Compound & Symmetry & Method & Result \\
\hline
W2Mo & No. 69 & r²SCAN & average net Bader charge per W atom -0.06 e; average net Bader charge per Mo atom 0.11 e \\
MgHg4Te5 & No. 156 & r²SCAN+rVV10 & average net Bader charge per Mg atom 1.60 e; average net Bader charge per Hg atom 0.18 e; average net Bader charge per Te atom -0.46 e \\
Sr3Au2Sn & No. 123 & r²SCAN & average net Bader charge per Sr atom 1.34 e; average net Bader charge per Au atom -1.34 e; average net Bader charge per Sn atom -1.35 e \\
Pt(IO3)4 & No. 2 & r²SCAN+rVV10 & average net Bader charge per Pt atom 1.73 e; average net Bader charge per I atom 2.70 e; average net Bader charge per O atom -1.04 e \\
C17H13BrN4O2 & No. 2 & r²SCAN+rVV10 & average net Bader charge per C atom 0.39 e; average net Bader charge per H atom 0.09 e; average net Bader charge per O atom -1.23 e; average net Bader charge per N atom -1.29 e; average net Bader charge per Br atom -0.07 e \\
Ti2ZnIn & No. 123 & r²SCAN & average net Bader charge per Ti atom 0.92 e; average net Bader charge per Zn atom -0.87 e; average net Bader charge per In atom -0.97 e \\
C13H17BrClNO2 & No. 4 & r²SCAN+rVV10 & average net Bader charge per C atom 0.24 e; average net Bader charge per H atom 0.05 e; average net Bader charge per O atom -1.07 e; average net Bader charge per N atom -1.30 e; average net Bader charge per Br atom -0.18 e; average net Bader charge per Cl atom -0.32 e \\
CrAu3 & I4/mmm & r²SCAN & average net Bader charge per Cr atom 1.02 e; average net Bader charge per Au atom -0.34 e \\
Sc2TiRu3 & No. 123 & r²SCAN & average net Bader charge per Sc atom 1.48 e; average net Bader charge per Ti atom 1.43 e; average net Bader charge per Ru atom -1.46 e \\
Ag12SnTe7 & No. 148 & r²SCAN+rVV10 & average net Bader charge per Ag atom 0.14 e; average net Bader charge per Sn atom 0.73 e; average net Bader charge per Te atom -0.35 e \\
SrMg2Ag & No. 63 & r²SCAN & average net Bader charge per Sr atom 1.26 e; average net Bader charge per Mg atom 0.78 e; average net Bader charge per Ag atom -2.82 e \\
Ag2PS5 & No. 8 & r²SCAN+rVV10 & average net Bader charge per Ag atom 0.51 e; average net Bader charge per P atom 1.53 e; average net Bader charge per S atom -0.51 e \\
tetragonal SrSnO3 & - & r²SCAN & average net Bader charge per Sr atom 1.63 e; average net Bader charge per Sn atom 2.60 e; average net Bader charge per O atom -1.41 e \\
Fe4Ni3 & No. 139 & r²SCAN & average net Bader charge per Fe atom 0.22 e; average net Bader charge per Ni atom -0.29 e \\
Ba2MgSi2O7 & No. 15 & r²SCAN & average net Bader charge per Ba atom 1.65 e; average net Bader charge per Mg atom 1.75 e; average net Bader charge per Si atom 3.30 e; average net Bader charge per O atom -1.66 e \\
Sr2LaZn2 & P4/mbm & r²SCAN & average net Bader charge per Sr atom 1.19 e; average net Bader charge per La atom 0.36 e; average net Bader charge per Zn atom -1.37 e \\
Rb2MgMnCl6 & No. 166 & r²SCAN+U+rVV10 & average net Bader charge per Rb atom 0.89 e; average net Bader charge per Mg atom 1.74 e; average net Bader charge per Mn atom 1.45 e; average net Bader charge per Cl atom -0.83 e \\
Ba3PN & P63/mmc & r²SCAN+rVV10 & average net Bader charge per Ba atom 1.24 e; average net Bader charge per P atom -1.95 e; average net Bader charge per N atom -1.77 e \\
Tl3CeSb2Se6 & No. 12 & r²SCAN+rVV10 & average net Bader charge per Tl atom 0.54 e; average net Bader charge per Ce atom 1.77 e; average net Bader charge per Sb atom 1.04 e; average net Bader charge per Se atom -0.91 e \\
RbK2BiCl6 & No. 146 & r²SCAN+rVV10 & average net Bader charge per Rb atom 0.87 e; average net Bader charge per K atom 0.87 e; average net Bader charge per Bi atom 1.77 e; average net Bader charge per Cl atom -0.73 e \\
perovskite LaZrO2N & - & r²SCAN & average net Bader charge per La atom 2.03 e; average net Bader charge per Zr atom 2.53 e; average net Bader charge per O atom -1.40 e; average net Bader charge per N atom -1.77 e \\
FrMgP & P4/nmm & r²SCAN+rVV10 & average net Bader charge per Fr atom 0.68 e; average net Bader charge per Mg atom 1.60 e; average net Bader charge per P atom -2.28 e \\
Ti4Ta3 & No. 11 & r²SCAN & average net Bader charge per Ti atom 0.67 e; average net Bader charge per Ta atom -0.89 e \\
Sr2FeGaO5 & No. 36 & r²SCAN+U & average net Bader charge per Sr atom 1.60 e; average net Bader charge per Fe atom 1.81 e; average net Bader charge per Ga atom 1.86 e; average net Bader charge per O atom -1.37 e \\